DFT results

- Y3Rh8Zn (R3m, No. 160): r2SCAN N(E_F) 0.66 per eV per atom
- MgGa2 (P6/mmm, No. 191): r2SCAN N(E_F) 0.31 per eV per atom
- G-phase Mg6Ni16Ge7: r2SCAN N(E_F) 0.65 per eV per atom
- Co3Ir (I4/mmm, No. 139): r2SCAN N(E_F) 0.73 per eV per atom
- Y4Ru3Pd (P4/mmm, No. 123): r2SCAN N(E_F) 0.49 per eV per atom
- Ba2Sc2Mg15 (R-3m, No. 166): r2SCAN N(E_F) 0.63 per eV per atom
- Ba5Sr4 (I4/mmm, No. 139): r2SCAN N(E_F) 1.01 per eV per atom
- NdGeSi (Imma, No. 74): r2SCAN N(E_F) 0.35 per eV per atom
- Sc5Sb (Cmmm): r2SCAN N(E_F) 0.94 per eV per atom
- TaNiB (Pnma): r2SCAN N(E_F) 0.077 per eV per atom
- Au6SnBi (Pmm2): r2SCAN N(E_F) 0.32 per eV per atom
- BaAu10In (Pmmm, No. 47): r2SCAN N(E_F) 0.35 per eV per atom
- Pd6AlBi (P4/mmm): r2SCAN N(E_F) 0.23 per eV per atom
- Ba2Ni2Sb2N (C2/m, No. 12): r2SCAN N(E_F) 0.54 per eV per atom
- Mg5InBi4 (C2/m, No. 12): r²SCAN+rVV10 N(E_F) 0.15 per eV per atom
- Sr4CuAg3 (Pmm2, No. 25): r2SCAN N(E_F) 0.59 per eV per atom
- AcHI (R-3m): r²SCAN+rVV10 N(E_F) 0.13 per eV per atom
- Gd2Ni7 (R-3m, No. 166): r2SCAN N(E_F) 0.78 per eV per atom
- SrLaGa4 (Immm, No. 71): r2SCAN N(E_F) 0.40 per eV per atom
- Sc4C2Se (Cmcm, No. 63): r2SCAN N(E_F) 0.37 per eV per atom
- NdFe4Al8 (I4/mmm): r2SCAN N(E_F) 0.53 per eV per atom
- YbAg (Pnma): r2SCAN N(E_F) 0.79 per eV per atom
- Sr8SbAs5 (I-4, No. 82): r²SCAN+rVV10 N(E_F) 0.83 per eV per atom
- LaPdP (P-6m2, No. 187): r2SCAN N(E_F) 0.27 per eV per atom